First-principles data

Task: estimate the PET-OMat-S (machine-learned potential) result for rhombohedral ZrTiV3Ni [#160].
Answer: unit cell volume (hexagonal axes) 272.7 Å³ and number of formula units Z 3

Q: What does OFR2 give for trigonal TiAgAl3 [#156]?
A: The conventional cell volume (Z = 1) is 88.99 Å³.

Task: estimate the MACE-MPA-0 (machine-learned potential) result for cubic Mn3ZnN [#221] (remark: not the ground state).
Answer: unit cell volume 55.59 Å³, number of formula units Z 1 and volume per atom 11.12 Å³

Task: estimate the r²SCAN+rVV10 result for K2Mo5O15 [P21/m].
Answer: unit-cell volume (Z = 2) 600.6 Å³

Q: What does DFT-PBE give for rhombohedral Pb2SeTe [#166]?
A: The unit cell volume (hexagonal axes) is 391.7 Å³ and the number of atoms in the cell is 12.

Task: estimate the DFT (r2SCAN) result for cubic Mo3Ni [#223].
Answer: cell volume (Z = 2) 114.6 Å³

Q: What does DFT (r2SCAN) give for trigonal LiC6I [#143]?
A: The volume of the unit cell (Z = 7) is 815.4 Å³.

Q: What does DFT (r2SCAN) give for Cs4H4TeS3 [Cm]?
A: The unit-cell volume (24 atoms) is 717.6 Å³ and the volume per atom is 29.90 Å³.

Q: What does SevenNet-0 (machine-learned potential) give for tetragonal Ca2PdHgO4 [#123]?
A: The volume of the conventional unit cell (Z = 1) is 143.4 Å³ and the volume per atom is 17.93 Å³.

Q: What does DFT (r2SCAN) give for HoPdIn [P-62m]?
A: The conventional cell volume (9 atoms) is 192.2 Å³.

Task: estimate the DFT-PBEsol result for tetragonal Sc2GeTe [#122].
Answer: cell volume 496.4 Å³ and number of atoms in the cell 16

Task: estimate the PET-OMat-S (machine-learned potential) result for cubic KCdWNbO6 [#216].
Answer: unit cell volume 526.4 Å³ and number of atoms in the cell 40

Q: What does DFT (r2SCAN) give for orthorhombic La4CoInSn [#63]?
A: The conventional cell volume is 891.8 Å³ and the number of atoms in the cell is 28.

Task: estimate the PBE+D3(BJ) result for orthorhombic Sn2S3Se [#44].
Answer: cell volume 583.0 Å³, number of formula units Z 4 and volume per atom 24.29 Å³

Q: What does MEAM (force field) give for MnFe3 [C2/m]?
A: The unit-cell volume (8 atoms) is 95.44 Å³.

Task: estimate the HSE06+D3 result for cubic In3Al5O12 [#230].
Answer: unit cell volume 1616 Å³ and number of atoms in the cell 160

Q: What does DFT-PBE give for monoclinic TiGe2O6 [#5]?
A: The conventional cell volume (18 atoms) is 288.1 Å³.

Task: estimate the rev-vdW-DF2 result for shcherbinaite (V2O5).
Answer: unit cell volume 178.9 Å³ and number of formula units Z 2

Task: estimate the DFT-PBEsol result for tetragonal Ba2Ti5O9 [#123].
Answer: cell volume (Z = 1) 192.8 Å³

Task: estimate the DFT (r2SCAN) result for rhombohedral Cr3S4 [#148].
Answer: unit cell volume (hexagonal axes, Z = 6) 676.3 Å³

Task: estimate the DFT-PBEsol result for cubic LiVPtZn [#216].
Answer: volume of the conventional unit cell 209.4 Å³ and number of atoms in the cell 16

Q: What does r²SCAN+rVV10 give for monoclinic K3TlPa2Se6 [#12]?
A: The conventional cell volume (24 atoms) is 748.3 Å³.

Q: What does BEEF-vdW give for tetragonal LaAuIn5 [#123]?
A: The cell volume V is 190.2 Å³, the number of atoms in the cell is 7 and the volume per atom is 27.17 Å³.

Task: estimate the DFT-PBEsol result for hexagonal AlVC2 [#186].
Answer: conventional cell volume 92.00 Å³, number of atoms in the cell 8 and volume per atom 11.50 Å³

Task: estimate the HSEsol result for monoclinic CsAlI4 [#14].
Answer: cell volume (24 atoms) 1167 Å³ and volume per atom 48.62 Å³

Q: What does DFT-PBEsol give for tetragonal Re2RuB2 [#127]?
A: The volume of the unit cell is 106.7 Å³, the number of formula units Z is 2 and the volume per atom is 10.67 Å³.

Task: estimate the r²SCAN+U result for triclinic CuNiP2O7 [#2].
Answer: volume of the unit cell 234.1 Å³ and number of formula units Z 2

Q: What does optB88-vdW give for monoclinic AlBiS2 [#15]?
A: The unit cell volume (Z = 4) is 363.3 Å³.

Task: estimate the DFT (LDA) result for orthorhombic Sb2InSn [#65].
Answer: cell volume V (8 atoms) 220.6 Å³ and volume per atom 27.57 Å³

Q: What does DFT (r2SCAN) give for tetragonal Y3Pd2Pt4In3 [#139]?
A: The conventional cell volume (24 atoms) is 463.2 Å³.

Q: What does r²SCAN-L give for Ta3CuZn2 [P4/mmm]?
A: The volume of the unit cell (6 atoms) is 93.74 Å³.

Q: What does r²SCAN+rVV10 give for triclinic C15H11FO [#2]?
A: The unit cell volume (Z = 2) is 531.4 Å³.